AgIn₂Zn (space group R-3m) by r2SCAN meta-GGA → ρλ figure of merit along the worst transport axis 13.8 ×10⁻¹⁶ Ω m²
CsMnS₄U (space group P2₁/m) by r2SCAN+rVV10 → μ_Mn 3.56 Bohr magnetons, μ_U 1.87 Bohr magnetons
BiO₄Rb₃ (space group R3c) by HSE06, with r2SCAN's spin-orbit correction → computed bandgap of the photodiode absorber 3.30 eV
GaV₆Zn (space group Amm2) by r2SCAN meta-GGA → elastic constant C11 301 GPa, elastic constant C12 122 GPa, elastic constant C13 70.2 GPa, elastic constant C22 219 GPa, elastic constant C23 95.7 GPa, elastic constant C33 276 GPa
O₂₀Sn₉Ti (space group C2/m), tin on the titanium site, growth conditions most conducive to defect formation by r2SCAN with HSE06 band edges (remark: Its formation energy is below zero at every Fermi level, so either the crystal takes up this defect in bulk, or a competing phase that would limit it isn't listed) → midgap formation energy -0.29 eV
HfTe₃Ti (space group P2₁/m) by r2SCAN+rVV10 → electric field gradient V_zz at Hf -11.7 ×10²¹ V/m², quadrupole asymmetry parameter for hafnium 0.14, Hf quadrupolar coupling constant C_Q (absolute value) 951 MHz, highest zero-field quadrupole resonance frequency of the Hf nuclei 203 MHz, electric field gradient V_zz at Ti -2.82 ×10²¹ V/m², quadrupole asymmetry parameter for titanium 0.46
Ga₂MgPd₄Y (space group R-3m) by r2SCAN meta-GGA → ρλ figure of merit along the worst transport axis 14.9 ×10⁻¹⁶ Ω m²
S₂Se₄W₃ (space group P-6m2) by r2SCAN+rVV10 → energy above the hull (EAH) 21 meV per atom, crystal binding energy relative to isolated atoms 5.38 eV atom⁻¹, mass density 8.44 g/cc, SOC-corrected formation energy -0.670 eV atom⁻¹